Simulation summary

When ZnLuRbO3 [Cmcm, #63] is calculated with r²SCAN, the magnitude of e²qQ/h at the Lu site is 1349 MHz, the frequency of the uppermost Lu NQR line is 261 MHz, the V_zz(Zn) is -10.2 ×10²¹ V/m², the EFG asymmetry parameter η at the Zn site is 0.38, the magnitude of e²qQ/h at the Zn site is 30.0 MHz and the frequency of the uppermost Zn NQR line is 8.75 MHz.
When Pt3MnSr2Si4 [P-4m2, #115] is calculated with r²SCAN, the magnitude of e²qQ/h at the Mn site is 15.7 MHz and the frequency of the uppermost Mn NQR line is 4.70 MHz.
When Zn2Pt3La [P6/mmm, #191] is calculated with r²SCAN, the magnitude of e²qQ/h at the Zn site is 19.6 MHz and the frequency of the uppermost Zn NQR line is 5.89 MHz.
When Ga3Zn3Nb [R-3m, #166] is calculated with r²SCAN, the magnitude of e²qQ/h at the Zn site is 24.2 MHz, the frequency of the uppermost Zn NQR line is 6.89 MHz, the V_zz(Ga) is -10.3 ×10²¹ V/m², the EFG asymmetry parameter η at the Ga site is 0.38, the magnitude of e²qQ/h at the Ga site is 42.7 MHz and the frequency of the uppermost Ga NQR line is 21.9 MHz.
We ran r²SCAN on Al2MgSrGe2 [P-3m1, #164] and found that its magnitude of e²qQ/h at the Mg site is 2.77 MHz, its frequency of the uppermost Mg NQR line is 0.831 MHz, its V_zz(Al) is 0.23 ×10²¹ V/m², its EFG asymmetry parameter η at the Al site is 0.00, its magnitude of e²qQ/h at the Al site is 0.810 MHz and its frequency of the uppermost Al NQR line is 0.243 MHz.
We ran r2SCAN+rVV10 on AuMgLaTe3 [P21/m, #11] and found that its magnitude of e²qQ/h at the Mg site is 1.02 MHz and its frequency of the uppermost Mg NQR line is 0.290 MHz.
When Co2CaSiAs [I4mm, #107] is calculated with r²SCAN, the magnitude of e²qQ/h at the As site is 63.2 MHz and the frequency of the uppermost As NQR line is 31.6 MHz.
We ran r2SCAN+rVV10 on MnLiNaTe2 [P3m1, #156] and found that its magnitude of e²qQ/h at the Li site is 0.067 MHz, its frequency of the uppermost Li NQR line is 0.033 MHz, its V_zz(Mn) is -2.24 ×10²¹ V/m², its EFG asymmetry parameter η at the Mn site is 0.17, its magnitude of e²qQ/h at the Mn site is 17.8 MHz and its frequency of the uppermost Mn NQR line is 5.33 MHz.
We ran r²SCAN on Ba2Au3AlSn4 [P-4m2] and found that its magnitude of e²qQ/h at the Al site is 6.65 MHz and its frequency of the uppermost Al NQR line is 2.00 MHz.
We ran r2SCAN+rVV10 on NiYSrTe3 [C2/m, #12] and found that its magnitude of e²qQ/h at the Ni site is 43.7 MHz and its frequency of the uppermost Ni NQR line is 22.0 MHz.
When TaGa5La3O14 [P321, #150] is calculated with r²SCAN, the magnitude of e²qQ/h at the Ta site is 2722 MHz and the frequency of the uppermost Ta NQR line is 583 MHz.
When InZnZrMg [Pmmm, #47] is calculated with r²SCAN, the magnitude of e²qQ/h at the Zr site is 7.23 MHz, the frequency of the uppermost Zr NQR line is 1.98 MHz, the V_zz(Zn) is 5.27 ×10²¹ V/m², the EFG asymmetry parameter η at the Zn site is 0.63, the magnitude of e²qQ/h at the Zn site is 15.5 MHz and the frequency of the uppermost Zn NQR line is 4.37 MHz.